## Cu2ZnPbSe4 in I-4
PET-OMat-S (machine-learned potential) results
V/N: 24.6 Å³ per atom